{"formula": "Ba4BiPBr2", "sg": "P2/m", "xc": "r²SCAN shifted to the HSE06 gap + SOC", "refractive index along the b axis at 589 nm": 2.58, "n(589 nm) at 9° from c": 2.77, "principal refractive index at 589 nm (axis close to the bc-plane normal)": 2.78}
{"formula": "monoclinic BaAsO3", "sg": "No. 14", "xc": "r²SCAN", "mass density [g/cm³]": 4.50, "energy relative to the most stable decomposition products [meV atom⁻¹]": 183, "atomisation energy per atom [eV per atom]": 4.83}